Calculated properties

| formula | symmetry | functional | result |
|---|---|---|---|
| thortveitite-type indium digermanate | C2/m, monoclinic | PBEsol | volume of the unit cell (22 atoms) 286.2 Å³ |
| Hf2ZrTiS8 | Pm, monoclinic | r²SCAN+D3(BJ) | unit cell volume (12 atoms) 262.9 Å³ |
| Mg5ZnS2Se2Te2 | P1 | r²SCANh | cell volume 316.2 Å³; number of formula units Z 1 |
| B4N2AsP | Pm, monoclinic | HSE06 | volume of the conventional unit cell 71.68 Å³; number of formula units Z 1 |
| SnGeO4 | P-421m | rigid-ion Morse (force field) | unit cell volume 127.5 Å³; number of formula units Z 2 |
| Sr3Ag2Zn2P4 | P-3m1 | PBEsol | unit cell volume (11 atoms) 237.5 Å³ |
| NpRu6Al5 | Cmmm, orthorhombic | r2SCAN | unit cell volume 339.6 Å³; number of formula units Z 2; volume per atom 14.15 Å³ |
| CaSrSn2O6 | I-42m, tetragonal | r²SCAN+rVV10 | volume of the unit cell 255.4 Å³; number of atoms in the cell 20 |
| ordered Ba0.5Sr0.5O | Pmma, orthorhombic | PET-OMAD-S (machine-learned potential) | cell volume (8 atoms) 147.8 Å³ |
| tetragonal bismuth iron oxide | - | r²SCAN+U | unit cell volume (5 atoms) 66.30 Å³ |
| Ti2AgAl3 | Cmmm, orthorhombic | LDA | unit cell volume 183.5 Å³; number of atoms in the cell 12 |
| HfSTe | P3m1, trigonal | vdW-DF-C09 | unit cell volume 76.20 Å³; number of atoms in the cell 3 |
| CoCu2Al4 | C2/m, monoclinic | r²SCAN+rVV10 | cell volume V (14 atoms) 183.7 Å³ |
| Nb2AuB2 | Cmmm, orthorhombic | r²SCAN+SOC | volume of the conventional unit cell (Z = 2) 126.8 Å³ |
| CuIn2BiSe2 | I-4m2, tetragonal | PBEsol | conventional cell volume (Z = 2) 339.1 Å³ |
| ordered Sn0.25Ge0.75 | P3m1, trigonal | PET-OMat-S (machine-learned potential) | unit cell volume (4 atoms) 108.3 Å³ |
| LaPdSiGe | Amm2, orthorhombic | PBEsol | cell volume V 317.7 Å³; number of formula units Z 4 |
| Co3PdFe | Cmcm, orthorhombic | PBEsol | unit cell volume 231.5 Å³; number of atoms in the cell 20 |
| ZnSiN2 | R-3m | PBE+D3(BJ) | volume of the conventional unit cell (hexagonal axes) 103.4 Å³; number of atoms in the cell 12 |
| RbK2NpF6 | P2_1/c, monoclinic | r2SCAN | cell volume 415.2 Å³; number of formula units Z 2 |
| crednerite CuMnO2 | - | r2SCAN | cell volume V 91.68 Å³; number of formula units Z 2; volume per atom 11.46 Å³ |
| Li9NTe3 | Pm-3m, cubic | r2SCAN | volume of the unit cell 223.9 Å³; number of atoms in the cell 13 |
| Sc5Si2Sb2 | Cmce, orthorhombic | r2SCAN | unit cell volume (36 atoms) 774.4 Å³ |
| Al4SiGe3P4 | Cm, monoclinic | r2SCAN | unit-cell volume 508.5 Å³; number of formula units Z 2 |